| formula | space group | method | ⟨ε2^inter⟩ (800–2500 nm) |
|---|---|---|---|
| Ag2Au3Ge | P21/m, monoclinic | r2SCAN meta-GGA | 40 |
| Y4SeS3 | Pm-3m | r2SCAN meta-GGA | 2.0 |
| NdRh3Si2 | Imma, orthorhombic | r2SCAN meta-GGA | 33 |
| Hf3PdPt2Zn2Al | Amm2, orthorhombic | r2SCAN meta-GGA | 26 |
| TiAl3-type Pd3Tl | I4/mmm, tetragonal | r2SCAN meta-GGA | 24 |
| Ba2Pt6GaSn | C2/m | r2SCAN meta-GGA | 29 |
| Ti5MnGa2 | I4/mmm, tetragonal | r2SCAN meta-GGA | 36 |
| TiNbMn | I4mm, tetragonal | r2SCAN meta-GGA | 34 |
| Sr3Zn2Ge4 | C2/m, monoclinic | r2SCAN meta-GGA | 13 |
| Y2CoRh | P4/mmm, tetragonal | r2SCAN meta-GGA | 30 |
| HfRu6Ga5 | Cmmm, orthorhombic | r2SCAN meta-GGA | 23 |
| Ag5Au3 | Cmmm, orthorhombic | r2SCAN meta-GGA | 15 |
| Pd15AlSn4 | P4/mmm, tetragonal | r2SCAN meta-GGA | 43 |
| Y3Rh2Cu | P-3m1, trigonal | r2SCAN meta-GGA | 30 |
| CaRhAs | I4/mmm, tetragonal | r2SCAN meta-GGA | 18 |
| Y3HfAl8 | R3m, rhombohedral | r2SCAN meta-GGA | 31 |
| La8Ir3AuTe4 | R-3m | r2SCAN+rVV10 | 12 |
| Rh4Ge3P | Pm | r2SCAN meta-GGA | 9.9 |
| BaPtZn3 | Imma, orthorhombic | r2SCAN meta-GGA | 29 |
| Pd3Cu2In2 | C2/m | r2SCAN meta-GGA | 15 |
| CrNi2Zn | P4/mmm | r2SCAN meta-GGA | 44 |
| BaCa2Pt2 | I4/mmm, tetragonal | r2SCAN meta-GGA | 26 |
| TiNiRhGa | I-4m2, tetragonal | r2SCAN meta-GGA | 30 |
| Y8Ge3Se4S | R-3m, rhombohedral | r2SCAN meta-GGA | 4.2 |